First-principles data

| formula | symmetry | functional | result |
|---|---|---|---|
| AlVO4 | Pnc2 | r2SCAN | elastic constant (C11) 441 GPa; elastic constant (C12) 150 GPa; elastic constant (C13) 131 GPa; elastic constant (C22) 349 GPa; elastic constant (C23) 142 GPa; elastic constant (C33) 315 GPa |
| BaF₇W | P2₁/c | r2SCAN+U | elastic constant (C44) 14.1 GPa; elastic constant (C55) 9.9 GPa; elastic constant (C66) 9.3 GPa; elastic constant (C15) 3.4 GPa; elastic constant (C25) -0.9 GPa; elastic constant (C35) -3.8 GPa |
| Ca₂O₈W₃ | Cm | r2SCAN+U | elastic constant (C46) 8.6 GPa |
| ordered Ba₀.₇₅Ca₀.₂₅S | P4/mmm | r2SCAN+rVV10 | elastic constant (C11) 83.7 GPa; elastic constant (C12) 43.9 GPa; elastic constant (C13) 17.9 GPa; elastic constant (C33) 112 GPa; elastic constant (C44) 20.3 GPa; elastic constant (C66) 45.9 GPa |
| AsPO5 | C2/c | r2SCAN | elastic constant (C11) 168 GPa; elastic constant (C12) 101 GPa; elastic constant (C13) 78.3 GPa; elastic constant (C22) 238 GPa; elastic constant (C23) 76.4 GPa; elastic constant (C33) 348 GPa |
| SrAg3In9 | C2/m | r2SCAN | elastic constant (C44) 5.2 GPa; elastic constant (C55) 13.5 GPa; elastic constant (C66) 7.0 GPa; elastic constant (C15) -3.1 GPa; elastic constant (C25) 0.7 GPa; elastic constant (C35) -1.2 GPa |
| C₆H₈GdNO₉S | P1̄ | r2SCAN+rVV10 | elastic constant (C24) 1.9 GPa; elastic constant (C25) -0.7 GPa; elastic constant (C26) -4.6 GPa; elastic constant (C34) 5.3 GPa; elastic constant (C35) 0.3 GPa; elastic constant (C36) -1.1 GPa |
| AsLaO₃ | P2₁/m | r2SCAN | elastic constant (C44) 26.3 GPa; elastic constant (C55) 57.4 GPa; elastic constant (C66) 55.9 GPa; elastic constant (C15) 12.1 GPa; elastic constant (C25) 7.1 GPa; elastic constant (C35) 11.8 GPa |